Cu2BaCs2Cl6 (C2/m)
functional: r²SCAN+rVV10
field gradient Vzz (Cs): 1.87 ×10²¹ V/m²
field gradient's asymmetry (Cs): 0.21
quadrupole coupling size (Cs): 0.155 MHz
highest NQR line (Cs): 0.033 MHz
field gradient Vzz (Ba): -7.05 ×10²¹ V/m²
field gradient's asymmetry (Ba): 0.02

Ga2Br2Cl (P-1)
functional: r²SCAN+rVV10
nearest neighbours (Ga–Cl): 2.33 Å
nearest neighbours (Ga–Br): 2.39 Å

rhombohedral chromium(III) sulfide (R-3)
functional: r²SCAN
gap slope with pressure: -5.8 meV/GPa
theoretical gap slope with log volume: 0.43 eV
theoretical least direct gap slope with log volume: 0.02 eV
log moment slope with log volume: 0.41
hydrostatic bulk modulus: 73.0 GPa

PtNb6Ta3 (P21/m)
functional: r²SCAN
mean Bader basin volume (Ta): 18.4 Å³
mean Bader basin volume (Nb): 16.5 Å³
mean Bader basin volume (Pt): 22.5 Å³

AlMnCoO4 (P4122)
functional: r²SCAN+U shifted to the HSE06 gap
refractive index at long wavelengths: 2.03
electronic permittivity: 4.11
refractive index at 589 nm: 2.16
birefringence at long wavelengths: 0.193
birefringence at 589 nm: 0.266
onset of direct absorption at 1 per μm: 2.19 eV

Ca3Ni2Sn2 (Pbcm)
functional: r²SCAN
states at the Fermi level: 0.42 per eV per atom

NbF5 (niobium pentafluoride) (Pnma)
functional: r²SCAN+rVV10
electron mass (along a): 2.3 m_e
electron mass (along c): 5.6 m_e

Fe2ZrP2 (P-3m1)
functional: r²SCAN
mean Bader charge (Zr): 1.74 e
mean Bader charge (Fe): 0.38 e
mean Bader charge (P): -1.25 e

Ag4Sr2Ba (Immm), migration of the Ag vacancy, path: the easiest that leads in all three directions
functional: r²SCAN on a learned potential's paths
migration barrier in all three directions: 1.60 eV

AuAgBa2 (P21/m)
functional: r²SCAN
nearest neighbours (Ag–Ag): 2.94 Å
nearest neighbours (Au–Au): 3.18 Å
nearest neighbours (Ba–Au): 3.39 Å

Pd2FeTe2 (Ibam)
functional: HSE06
theoretical band gap: 0.00 eV

Sn2MgCa2Li2Te6 (R3m)
functional: r²SCAN+rVV10
density: 4.72 g/cm³
energy above competing phases: 38 meV/atom
cohesive energy: 3.49 eV/atom

NpIn2NaBr6 (R3)
functional: r²SCAN+U
field gradient Vzz (Na): 0.168 ×10²¹ V/m²
field gradient's asymmetry (Na): 0.00
quadrupole coupling size (Na): 0.422 MHz
highest NQR line (Na): 0.211 MHz

GaCdDy (P-62m), electrons in the conduction band
functional: HSE06
highest power factor over relaxation time (300 K): 1.0 ×10¹⁰ W/(m K² s)
highest power factor over relaxation time (600 K): 5.0 ×10¹⁰ W/(m K² s)
highest power factor over relaxation time (900 K): 10 ×10¹⁰ W/(m K² s)

Ag5Mg (P-62m)
functional: r²SCAN
states at the Fermi level: 0.27 per eV per atom

Ag2NdGe2 (I4/mmm), (101) facet, terminated by half a layer of Nd over Ag
functional: r²SCAN
outer atoms move out from slab middle (Nd): -0.42 Å